Computed values

TiS₂Br₂ (C2/m, #12); PET-OMAD-S+D3(BJ) (machine-learned potential); lowest optical phonon at the zone centre (negative if imaginary) 73.60 cm⁻¹
TiRhCuGa (F4̄3m, #216), ε_biax = +2.4% in the (111) plane; r2SCAN meta-GGA; lowest optical phonon at the zone centre (negative if imaginary) 91.62 cm⁻¹
TiMnCo2Pt2Al2 (P-4m2); r2SCAN meta-GGA; shear modulus 90.2 GPa; Young's modulus 232 GPa; Poisson ratio 0.29; density 10.1 g/cm³; hydrostatic bulk modulus 181 GPa; universal anisotropy index 0.73
RuRh₃AgP₁₂ (R3̄, #148); r2SCAN+rVV10; volume 15 Å³/atom
LiTi₂S₄ (C2/m, #12); phonons alone in r2SCAN, at 300 K; mean free path of electrons at 300 K in r2SCAN, with any correction for spin-orbit coupling 3.0 nm; phonon-limited resistivity at 300 K in r2SCAN, with any correction for spin-orbit coupling 75.82 μΩ cm
Na2NiRhO4 (P2/m); r2SCAN+U; magnetisation 0.14 T; spin polarisation at Fermi level 100 %
K₂LiRuF₆ (I4/mmm, #139); r2SCAN meta-GGA; field gradient Vzz (K) 0.42 ×10²¹ V/m²; field gradient's asymmetry (K) 0.00; quadrupole coupling size (K) 0.609 MHz; highest NQR line (K) 0.304 MHz; field gradient Vzz (Li) -0.036 ×10²¹ V/m²; field gradient's asymmetry (Li) 0.00
Ca2IrPt3Ga4 (P-4m2); r2SCAN meta-GGA; interband ε2 (3 eV) 7.9; interband ε2 (5 eV) 5.6